Simulation summary

Within r2SCAN+U, MnCrGeO6 in C2/m, No. 12 is found to have a volume of the conventional unit cell (Z = 4) of 337.0 Å³.

Within DFT-r2SCAN, LuCu2O4 in I41/a, No. 88 is found to have a volume of the conventional unit cell (Z = 4) of 295.7 Å³ and a volume per atom of 10.56 Å³.

VRh6Zn5 in Cmmm, No. 65 was studied in DFT-r2SCAN, where its volume of the conventional unit cell (24 atoms) equals 318.7 Å³.

tetrataenite (NiFe) was studied in DFT (LDA), where its volume of the conventional unit cell equals 20.70 Å³ and its number of atoms in the cell equals 2.

ordered Zr0.25Ti0.75Si in Pmm2, No. 25 was studied in DFT-PBEsol, where its volume of the conventional unit cell equals 121.6 Å³ and its number of atoms in the cell equals 8.

Within PW91, α-lanthanum dicarbide is found to have a volume of the conventional unit cell of 102.5 Å³ and a number of atoms in the cell of 6.

Within DFT-r2SCAN, VO2 in I4/mmm is found to have a volume of the conventional unit cell (24 atoms) of 558.7 Å³.

Within DFT-r2SCAN, ErNiP in P63/mmc, No. 194 is found to have a volume of the conventional unit cell (12 atoms) of 196.1 Å³.

Within DFT-r2SCAN, T2-MgAl2C2 in P-3m1 is found to have a volume of the conventional unit cell of 56.95 Å³ and a number of atoms in the cell of 5.

Within DFT-PBEsol, Zn3CdO2S2 in C2 is found to have a volume of the conventional unit cell of 257.8 Å³, a number of formula units Z of 2 and a volume per atom of 16.11 Å³.

Within MACE-MPA-0 (machine-learned potential), CdHg2In3Sb3Te3 in Cm, No. 8 is found to have a volume of the conventional unit cell (24 atoms) of 875.9 Å³.

Within DFT-PBE, CsAgF2 in P4/mmm is found to have a volume of the conventional unit cell (4 atoms) of 90.11 Å³ and a volume per atom of 22.53 Å³.

Within r2SCAN+rVV10, SrCd2As6O18 in R-3m, No. 166 is found to have a volume of the conventional unit cell (hexagonal axes, 81 atoms) of 925.8 Å³ and a volume per atom of 11.43 Å³.

LaGe5 in Immm, No. 71 was studied in DFT-r2SCAN, where its volume of the conventional unit cell (12 atoms) equals 254.2 Å³.

Within vdW-DF3-opt2, ZrAg5 in Cmmm, No. 65 is found to have a volume of the conventional unit cell of 217.0 Å³ and a number of atoms in the cell of 12.

Within EAM (force field), AgCu4 in P4/nmm is found to have a volume of the conventional unit cell (10 atoms) of 129.1 Å³.